Computed values

## AgGa2AsTe2 (I-4m2)
DFT (PBEsol) results
volume of the conventional unit cell: 328.4 Å³
number of atoms in the cell: 12
volume per atom: 27.37 Å³

## Li2InBS4 (I-4)
PET-OMAD-S (machine-learned potential) results
volume of the conventional unit cell (Z = 2): 295.4 Å³